{"formula": "LaBiO3", "sg": "No. 161", "xc": "r2SCAN meta-GGA", "remark": "signs depend on the cell's orientation", "piezoelectric coefficient d15 [pC/N]": -92.0, "piezoelectric coefficient d22 [pC/N]": -63.7, "piezoelectric coefficient d31 [pC/N]": -13.1, "piezoelectric coefficient d33 [pC/N]": 4.5}
{"formula": "La3BeCrS7", "sg": "No. 173", "xc": "r²SCAN and HSE06", "remark": "signs depend on the cell's orientation", "piezoelectric coefficient d14 [pC/N]": -4.0, "piezoelectric coefficient d15 [pC/N]": 4.4, "piezoelectric coefficient d31 [pC/N]": 6.3, "piezoelectric coefficient d33 [pC/N]": -20.5}
{"formula": "SbPS", "sg": "P1", "xc": "r²SCAN+rVV10 and r²SCAN", "remark": "signs depend on the cell's orientation", "piezoelectric coefficient d21 [pC/N]": -0.3, "piezoelectric coefficient d22 [pC/N]": -6.8, "piezoelectric coefficient d23 [pC/N]": 2.9, "piezoelectric coefficient d24 [pC/N]": 6.3, "piezoelectric coefficient d25 [pC/N]": 8.2, "piezoelectric coefficient d26 [pC/N]": 10.4}
{"formula": "Ta2NiRuSn2", "sg": "No. 122", "xc": "r2SCAN meta-GGA", "remark": "signs depend on the cell's orientation", "piezoelectric coefficient d14 [pC/N]": 11.2, "piezoelectric coefficient d36 [pC/N]": 11.1}
{"formula": "Bi6FeNb3O18", "sg": "No. 1", "xc": "r²SCAN+U and HSE06", "remark": "signs depend on the cell's orientation", "piezoelectric coefficient d11 [pC/N]": 1.0, "piezoelectric coefficient d12 [pC/N]": -4.0, "piezoelectric coefficient d13 [pC/N]": 9.4, "piezoelectric coefficient d14 [pC/N]": -7.5, "piezoelectric coefficient d15 [pC/N]": -5.9, "piezoelectric coefficient d16 [pC/N]": -92.5}
{"formula": "InSbSe", "sg": "No. 6", "xc": "r²SCAN+rVV10 and r²SCAN", "remark": "signs depend on the cell's orientation", "piezoelectric coefficient d31 [pC/N]": -1.8, "piezoelectric coefficient d32 [pC/N]": 0.3, "piezoelectric coefficient d33 [pC/N]": -8.9, "piezoelectric coefficient d35 [pC/N]": -4.8}
{"formula": "MgZn3Te4", "sg": "I-42m", "xc": "r²SCAN+rVV10 and r²SCAN", "remark": "signs depend on the cell's orientation", "piezoelectric coefficient d14 [pC/N]": -0.2, "piezoelectric coefficient d36 [pC/N]": 0.1}
{"formula": "silver tetraiodomercurate", "sg": "No. 111", "xc": "r²SCAN+rVV10 and r²SCAN", "remark": "signs depend on the cell's orientation", "piezoelectric coefficient d14 [pC/N]": -41.4, "piezoelectric coefficient d36 [pC/N]": -51.3}